NiTi3V2(PO4)6 (R3) | r²SCAN+U | 11 component of the elastic stiffness tensor in Voigt notation 239 GPa | 12 component of the elastic stiffness tensor in Voigt notation 107 GPa | 13 component of the elastic stiffness tensor in Voigt notation 91.5 GPa | 33 component of the elastic stiffness tensor in Voigt notation 193 GPa | 44 component of the elastic stiffness tensor in Voigt notation 69.1 GPa | 14 component of the elastic stiffness tensor in Voigt notation -0.7 GPa
La2Mg7 (#166) | r²SCAN | 11 component of the elastic stiffness tensor in Voigt notation 61.6 GPa | 12 component of the elastic stiffness tensor in Voigt notation 26.7 GPa | 13 component of the elastic stiffness tensor in Voigt notation 22.4 GPa | 33 component of the elastic stiffness tensor in Voigt notation 76.1 GPa | 44 component of the elastic stiffness tensor in Voigt notation 24.3 GPa | 14 component of the elastic stiffness tensor in Voigt notation 1.2 GPa
KCeGeSe4 (P21) | r²SCAN+rVV10 | 46 component of the elastic stiffness tensor in Voigt notation 0.2 GPa
CaNiMoO(PO4)2 (#62) | r²SCAN+U | 44 component of the elastic stiffness tensor in Voigt notation 22.5 GPa | 55 component of the elastic stiffness tensor in Voigt notation 36.5 GPa | 66 component of the elastic stiffness tensor in Voigt notation 52.0 GPa
CaFeGe2O6 (#15) | r²SCAN+U | 44 component of the elastic stiffness tensor in Voigt notation 51.5 GPa | 55 component of the elastic stiffness tensor in Voigt notation 36.8 GPa | 66 component of the elastic stiffness tensor in Voigt notation 24.2 GPa | 15 component of the elastic stiffness tensor in Voigt notation 12.1 GPa | 25 component of the elastic stiffness tensor in Voigt notation 2.4 GPa | 35 component of the elastic stiffness tensor in Voigt notation 12.4 GPa
WMnB2 (Amm2) | r²SCAN | 11 component of the elastic stiffness tensor in Voigt notation 538 GPa | 12 component of the elastic stiffness tensor in Voigt notation 134 GPa | 13 component of the elastic stiffness tensor in Voigt notation 159 GPa | 22 component of the elastic stiffness tensor in Voigt notation 490 GPa | 23 component of the elastic stiffness tensor in Voigt notation 173 GPa | 33 component of the elastic stiffness tensor in Voigt notation 533 GPa
Zr3Rh2Pd (P4/mmm) | r²SCAN | 11 component of the elastic stiffness tensor in Voigt notation 174 GPa | 12 component of the elastic stiffness tensor in Voigt notation 162 GPa | 13 component of the elastic stiffness tensor in Voigt notation 153 GPa | 33 component of the elastic stiffness tensor in Voigt notation 197 GPa | 44 component of the elastic stiffness tensor in Voigt notation 38.6 GPa | 66 component of the elastic stiffness tensor in Voigt notation 38.8 GPa
Sr2Pb (#62) | r²SCAN | 11 component of the elastic stiffness tensor in Voigt notation 32.6 GPa | 12 component of the elastic stiffness tensor in Voigt notation 16.8 GPa | 13 component of the elastic stiffness tensor in Voigt notation 14.0 GPa | 22 component of the elastic stiffness tensor in Voigt notation 48.7 GPa | 23 component of the elastic stiffness tensor in Voigt notation 21.7 GPa | 33 component of the elastic stiffness tensor in Voigt notation 48.4 GPa